First-principles data

CaCuSi3 (I4mm)
functional: PBEsol
volume of the conventional unit cell (10 atoms): 165.5 Å³
volume per atom: 16.55 Å³

trigonal MnCo3O8 (P-3m1, No. 164)
functional: r²SCAN
volume of the conventional unit cell (12 atoms): 105.2 Å³
volume per atom: 8.770 Å³

monoclinic Co2PdIrGe4 (Pm, No. 6)
functional: PBE
volume of the conventional unit cell: 119.1 Å³
number of atoms in the cell: 8

SrCa2SnTe4 (R-3m)
functional: r²SCAN+rVV10
volume of the conventional unit cell (hexagonal axes, 48 atoms): 1597 Å³

orthorhombic In2NiCaO5 (Pbam, No. 55)
functional: r²SCAN+U
volume of the conventional unit cell (Z = 4): 430.9 Å³

monoclinic MgBi2S4 (C2/m, No. 12)
functional: HSE06
volume of the conventional unit cell (Z = 4): 691.9 Å³

rhombohedral Nb2Zr3N5 (R-3m, No. 166)
functional: r²SCAN
volume of the conventional unit cell (hexagonal axes, 30 atoms): 345.1 Å³

CsPd3Bi2 (I4mm)
functional: r²SCAN+rVV10
volume of the conventional unit cell: 316.2 Å³
number of atoms in the cell: 12

cubic K3Sr5Ge4Ta4O24 (P-43m, No. 215)
functional: r²SCAN
volume of the conventional unit cell: 473.2 Å³
number of formula units Z: 1

L10 CuNi
functional: PET-MAD-S 1.6 (machine-learned potential)
volume of the conventional unit cell: 21.68 Å³
number of formula units Z: 1
volume per atom: 10.84 Å³

orthorhombic GaIn2 (Cmcm, No. 63)
functional: PBEsol
volume of the conventional unit cell (12 atoms): 276.5 Å³
volume per atom: 23.04 Å³

orthorhombic CdTlKSiS4 (I222, No. 23)
functional: PET-OMat-S+D3(BJ) (machine-learned potential)
volume of the conventional unit cell: 379.6 Å³
number of formula units Z: 2

Mo2CoRh3Cu2 (C222)
functional: r²SCAN+rVV10
volume of the conventional unit cell (Z = 2): 208.6 Å³

tetragonal CuRh2Ni5 (I4/mmm, No. 139)
functional: r²SCAN
volume of the conventional unit cell: 185.8 Å³
number of atoms in the cell: 16
volume per atom: 11.61 Å³

hexagonal Pb6Se5S (P-62m, No. 189)
functional: r²SCAN
volume of the conventional unit cell (Z = 1): 352.6 Å³

La3ThN4 (R-3m)
functional: PBE
volume of the conventional unit cell (hexagonal axes, Z = 3): 440.9 Å³

monoclinic PSF3 (P2_1/c, No. 14)
functional: r²SCAN+D3
volume of the conventional unit cell (Z = 4): 360.2 Å³

RbSc5Te8 (C2/m)
functional: r²SCAN+rVV10
volume of the conventional unit cell: 878.6 Å³
number of atoms in the cell: 28

cubic SbSI (F-43m, No. 216)
functional: r²SCAN
volume of the conventional unit cell: 1727 Å³
number of formula units Z: 16
volume per atom: 35.97 Å³

tetragonal Zr2GeAsTe2 (P-4m2, No. 115)
functional: r²SCAN+D4
volume of the conventional unit cell (Z = 1): 144.1 Å³

FeO4 (I-42m)
functional: sX-LDA
volume of the conventional unit cell: 122.1 Å³
number of atoms in the cell: 10
volume per atom: 12.21 Å³

rhombohedral AsAt3 (R-3, No. 148)
functional: rev-vdW-DF2
volume of the conventional unit cell (hexagonal axes): 946.0 Å³
number of formula units Z: 6

RuAl2 (I4/mmm)
functional: MACE-MPA-0 (machine-learned potential)
volume of the conventional unit cell: 82.71 Å³
number of formula units Z: 2

hexagonal CdPdSr (P-6m2, No. 187)
functional: PBEsol
volume of the conventional unit cell: 76.39 Å³
number of formula units Z: 1

La2MgSn9 (P4/mmm)
functional: r²SCAN
volume of the conventional unit cell (12 atoms): 323.2 Å³
volume per atom: 26.93 Å³

tetragonal TlCu7S (P4/nmm, No. 129)
functional: r²SCAN+rVV10
volume of the conventional unit cell (18 atoms): 255.2 Å³

monoclinic CuZr2As (P2_1/m, No. 11)
functional: r²SCAN
volume of the conventional unit cell (8 atoms): 144.2 Å³

orthorhombic Zn2Sr (Cmmm, No. 65)
functional: r²SCAN
remark: doubtful: the cell's symmetry or starting geometry may have kept it from a lower structure
volume of the conventional unit cell (Z = 2): 150.0 Å³

tetragonal TiHfO4 (P-4m2, No. 115)
functional: PBEsol
volume of the conventional unit cell (6 atoms): 61.46 Å³
volume per atom: 10.24 Å³

ZrNbAl (P4/nmm)
functional: r²SCAN
volume of the conventional unit cell (Z = 2): 116.6 Å³

Pb5Sb8S17 (C2/c)
functional: r²SCAN+rVV10
volume of the conventional unit cell (120 atoms): 3089 Å³
volume per atom: 25.74 Å³

trigonal Hf2CN4 (P-3m1, No. 164)
functional: SCAN+rVV10
volume of the conventional unit cell: 84.04 Å³
number of atoms in the cell: 7
volume per atom: 12.01 Å³